Computed values

r²SCAN+rVV10 gives AsCa2Cl3Yb (space group P4/mmm) a formation energy relative to the convex hull of 8 meV atom⁻¹, a cohesive energy Ec of 4.28 eV per atom, a mass density of 3.92 g/cm^3 and a formation energy per atom including spin-orbit coupling of -2.311 eV per atom.
r²SCAN+U gives Cr3GaLi4O8 (space group P2/m) a formation energy relative to the convex hull of 12 meV atom⁻¹ and a mass density of 4.52 g/cm^3.
r²SCAN+rVV10 predicts that ordered Ba3BiSb0.5P0.5 (space group P21/c) has a formation energy relative to the convex hull of 45 meV atom⁻¹, a cohesive energy Ec of 3.67 eV per atom, a mass density of 5.05 g/cm^3 and a formation energy per atom including spin-orbit coupling of -1.181 eV per atom.
r²SCAN+rVV10 predicts that NaCuIn2Se4 (space group I-4) has a formation energy relative to the convex hull of 56 meV atom⁻¹, a cohesive energy Ec of 3.39 eV per atom and a mass density of 4.88 g/cm^3.
r²SCAN+rVV10 gives Br3HoNY (space group C2/m) (remark: 4f levels left out) a formation energy relative to the convex hull of 3 meV atom⁻¹ and a mass density of 5.56 g/cm^3.
r²SCAN+rVV10 predicts that C7H9ClO3 (space group P21) has a formation energy relative to the convex hull of 236 meV atom⁻¹, a cohesive energy Ec of 4.61 eV per atom and a mass density of 1.54 g/cm^3.
r²SCAN+U predicts that Ba2NiPuO6 (space group Fm-3m) has a formation energy relative to the convex hull of 0.0 meV atom⁻¹ and a mass density of 7.84 g/cm^3.
r²SCAN gives H6Li4Ru (space group R-3c) a formation energy relative to the convex hull of 0.0 meV atom⁻¹, a cohesive energy Ec of 2.91 eV per atom and a mass density of 2.39 g/cm^3.
r²SCAN predicts that K5O6Os (space group C2/m) has a formation energy relative to the convex hull of 0.0 meV atom⁻¹, a cohesive energy Ec of 4.00 eV per atom, a mass density of 4.04 g/cm^3 and a formation energy per atom including spin-orbit coupling of -1.548 eV per atom.
r²SCAN+U+rVV10 gives C10H22CoN4O16P4 (space group P-1) a formation energy relative to the convex hull of 194 meV atom⁻¹ and a mass density of 2.06 g/cm^3.
r²SCAN+rVV10 predicts that Tl4Pm3HoS8 (space group R-3m) (remark: 4f levels left out) has a formation energy relative to the convex hull of 3 meV atom⁻¹, a mass density of 6.49 g/cm^3 and a formation energy per atom including spin-orbit coupling of -1.668 eV per atom.
r²SCAN+rVV10 gives CsCuGd2S3Se (space group Cmcm) a formation energy relative to the convex hull of 0.0 meV atom⁻¹, a cohesive energy Ec of 5.06 eV per atom and a mass density of 5.66 g/cm^3.
r²SCAN+rVV10 gives BeCsPaS4 (space group P21/m) a formation energy relative to the convex hull of 39 meV atom⁻¹, a cohesive energy Ec of 5.04 eV per atom, a mass density of 4.85 g/cm^3 and a formation energy per atom including spin-orbit coupling of -1.643 eV per atom.
r²SCAN gives AgO2Sr (space group C2/m) a formation energy relative to the convex hull of 14 meV atom⁻¹, a cohesive energy Ec of 4.24 eV per atom and a mass density of 6.13 g/cm^3.
r²SCAN gives MgMnHfSe4 (space group Imma) a formation energy relative to the convex hull of 58 meV atom⁻¹, a cohesive energy Ec of 4.36 eV per atom, a mass density of 5.53 g/cm^3 and a formation energy per atom including spin-orbit coupling of -1.296 eV per atom.
r²SCAN+rVV10 gives CdCl6GeMg (space group P42nm) a formation energy relative to the convex hull of 55 meV atom⁻¹, a cohesive energy Ec of 3.16 eV per atom and a mass density of 3.22 g/cm^3.
r²SCAN gives F6NbSr (space group C2) a formation energy relative to the convex hull of 66 meV atom⁻¹, a cohesive energy Ec of 5.30 eV per atom and a mass density of 3.58 g/cm^3.
r²SCAN predicts that AgCs5F6 (space group C2/m) has a formation energy relative to the convex hull of 52 meV atom⁻¹, a cohesive energy Ec of 3.50 eV per atom and a mass density of 4.83 g/cm^3.
r²SCAN predicts that EuGeLi2SSe3 (space group Cm) has a formation energy relative to the convex hull of 4 meV atom⁻¹, a cohesive energy Ec of 3.78 eV per atom and a mass density of 4.59 g/cm^3.
r²SCAN+U predicts that CuMnO4Pd (space group Imma) has a formation energy relative to the convex hull of 103 meV atom⁻¹ and a mass density of 6.20 g/cm^3.
r²SCAN+rVV10 gives AuLiTe2Tl2 (space group Ibam) a formation energy relative to the convex hull of 68 meV atom⁻¹, a cohesive energy Ec of 2.94 eV per atom, a mass density of 8.54 g/cm^3 and a formation energy per atom including spin-orbit coupling of -0.369 eV per atom.
r²SCAN gives InTiIrO6 (space group P42nm) a formation energy relative to the convex hull of 58 meV atom⁻¹, a cohesive energy Ec of 5.36 eV per atom, a mass density of 7.33 g/cm^3 and a formation energy per atom including spin-orbit coupling of -1.897 eV per atom.
r²SCAN+rVV10 gives C12H14Cl2N2Pd (space group P-1) a formation energy relative to the convex hull of 185 meV atom⁻¹, a cohesive energy Ec of 4.73 eV per atom and a mass density of 1.90 g/cm^3.
r²SCAN+rVV10 predicts that Cl9Cs2Sb2Tl (space group P-3m1) has a formation energy relative to the convex hull of 18 meV atom⁻¹, a cohesive energy Ec of 3.04 eV per atom, a mass density of 3.93 g/cm^3 and a formation energy per atom including spin-orbit coupling of -1.496 eV per atom.